DFT results

| formula | space group | method | remark | result |
|---|---|---|---|---|
| 4H-SnS2 | P63mc | r2SCAN+D3(BJ) | - | cell volume V (6 atoms) 137.9 Å³ |
| chalcopyrite ZnSnN2 | I-42d | GGA-PBEsol | - | volume of the conventional unit cell 214.7 Å³; number of formula units Z 4 |
| ordered AlSe0.5S0.5 | No. 160 | PBE+D3(BJ) | - | cell volume (hexagonal axes, 24 atoms) 549.3 Å³ |
| BiPd2AuO6 | Cmmm | r2SCAN+rVV10 | - | cell volume V 254.8 Å³; number of atoms in the cell 20 |
| Sr2ThLi2Se5 | No. 12 | r²SCAN | - | unit cell volume (20 atoms) 527.9 Å³ |
| C6H9N3S2 | No. 4 | HSE06+D3(BJ) | - | unit-cell volume 466.9 Å³; number of formula units Z 2 |
| FeGa2O4 | Imma | HSE | - | unit cell volume (Z = 4) 291.2 Å³ |
| Hf2ReFe | No. 225 | r²SCAN | - | volume of the unit cell (16 atoms) 269.8 Å³; volume per atom 16.86 Å³ |
| Fe2Co2N | No. 123 | GGA-PBE | - | volume of the conventional unit cell 52.60 Å³; number of atoms in the cell 5; volume per atom 10.52 Å³ |
| Au2GaAlO4 | No. 58 | GGA-PBEsol | - | conventional cell volume (16 atoms) 184.1 Å³; volume per atom 11.51 Å³ |
| Nb3MoV8 | P-4m2 | PET-OMat-S (machine-learned potential) | - | unit cell volume 180.8 Å³; number of atoms in the cell 12 |
| Sc2TeSe2 | No. 5 | r2SCAN+rVV10 | - | unit cell volume 512.6 Å³; number of atoms in the cell 20; volume per atom 25.63 Å³ |
| CSi3 | No. 156 | GGA-PBEsol | - | unit cell volume 174.6 Å³; number of formula units Z 3 |
| Ag3GaAl2 | No. 59 | r²SCAN | - | volume of the conventional unit cell (Z = 2) 198.1 Å³ |
| ReMo2S3Se2Te | No. 8 | vdW-DF3-opt1 | - | volume of the conventional unit cell (18 atoms) 351.8 Å³; volume per atom 19.54 Å³ |
| MgCdTe2 | No. 26 | PET-OMat-S (machine-learned potential) | - | unit-cell volume 283.3 Å³; number of formula units Z 2 |
| Sr(N3)2 | Fddd | r2SCANh | - | unit cell volume 832.7 Å³; number of formula units Z 8 |
| kieserite-type FeSO4·H2O | - | HSEsol | - | unit-cell volume 360.0 Å³; number of atoms in the cell 36; volume per atom 10.00 Å³ |
| LiMg2TcN4 | Pna21 | r²SCAN | - | volume of the unit cell (Z = 4) 397.8 Å³ |
| Ca4Hf4O11 | No. 6 | r²SCAN | - | volume of the unit cell (19 atoms) 254.2 Å³ |
| HfTi4C2N3 | No. 107 | r2SCAN+D3(BJ)-ATM | - | conventional cell volume (20 atoms) 203.8 Å³; volume per atom 10.19 Å³ |
| C5H9NO6S | No. 2 | HSE06+D3 | - | volume of the conventional unit cell (44 atoms) 427.0 Å³; volume per atom 9.704 Å³ |
| NaInSe2 | No. 164 | r2SCAN+rVV10 | - | unit cell volume (4 atoms) 95.12 Å³ |
| Li2SnGeSe3S | No. 8 | HSE | - | conventional cell volume 385.8 Å³; number of formula units Z 2; volume per atom 24.11 Å³ |
| La10OSe14 | I41/acd | rev-vdW-DF2 | - | unit-cell volume 5306 Å³; number of atoms in the cell 200 |
| Ga3AlP2As2 | No. 35 | GGA-PBEsol | - | conventional cell volume (16 atoms) 343.0 Å³ |
| LiPbCl3 | No. 161 | r2SCAN+rVV10 | - | volume of the conventional unit cell (hexagonal axes, Z = 6) 710.1 Å³ |
| BaMgSeS | No. 25 | r²SCAN | - | unit cell volume (8 atoms) 218.0 Å³ |
| AgBTe2 | I-42d | GGA-PBEsol | - | conventional cell volume (16 atoms) 375.7 Å³ |
| LaMoN3 | Pmc21 | PET-OMat-S+D3(BJ) (machine-learned potential) | doubtful: it relaxed to a cell whose proportions differ from the given one's by over 8% | cell volume (Z = 2) 129.3 Å³ |
| TiSi2 (titanium disilicide) | No. 139 | r²SCAN | - | unit cell volume (6 atoms) 84.42 Å³; volume per atom 14.07 Å³ |
| RuSe2 (ruthenium diselenide) | No. 205 | PBE0 | - | conventional cell volume 209.0 Å³; number of formula units Z 4 |